Na$_2$LaYSe$_4$ (P2/m) / DFT-PBEsol / conventional cell volume (8 atoms) 210.7 Å³
BaScCuS$_3$ (Cmcm) / PET-MAD-S 1.6 (machine-learned potential) / cell volume 514.4 Å³ / number of formula units Z 4
SrSi2 (Pnma) / r2SCAN+rVV10 / volume of the unit cell (Z = 8) 612.5 Å³
A15 Fe (Pm$\bar{3}$n) / EAM (force field) / cell volume V (8 atoms) 98.72 Å³ / volume per atom 12.34 Å³